Formula  Space group  Theory  Result
BiSbSc₂  P6₃/mmc  LDA  unit cell volume 198.1 Å³; number of formula units Z 2
Bi₃KMg₄  R3̄m  r²SCAN  unit cell volume (hexagonal axes) 772.6 Å³; number of atoms in the cell 24; volume per atom 32.19 Å³
NbPbS₃  Pm3̄m  LDA+SOC  conventional cell volume 108.4 Å³; number of formula units Z 1
As2O3  Pccn  r2SCAN+rVV10  unit cell volume 302.6 Å³; number of atoms in the cell 20